Calculations on monoclinic Nb<sub>2</sub>V<sub>6</sub>SiGe<sub>3</sub> (C2) with DFT (PBEsol) yield a formation energy per atom of -0.31 eV per atom. With r²SCAN+rVV10, we obtain for Ru(SO4)2 (C2/m) a formation energy per atom of -1.21 eV per atom. With r2SCAN meta-GGA, we obtain for monoclinic YTiN (C2) a formation energy per atom of -1.32 eV per atom. Calculations on rhombohedral Au<sub>3</sub>Zn (R-3m) with TM (remark: doubtful: it includes the strain energy of another functional's geometry) yield a formation energy per atom of -0.07 eV per atom. With AM05, we obtain for CaCd2C3N6 (C2/m) a formation energy per atom of -0.27 eV per atom. With r2SCAN meta-GGA, we obtain for monoclinic Mg<sub>2</sub>Au<sub>8</sub>Sb (C2/m) a formation energy per atom of -0.23 eV per atom. Calculations on tetragonal Cs<sub>2</sub>LiCuCl<sub>6</sub> (I4/mmm) with r²SCAN+rVV10 yield a formation energy per atom of -1.65 eV per atom. With r²SCAN+rVV10, we obtain for C14H10N2NiO4S4 (P-1) a formation energy per atom of -0.23 eV per atom.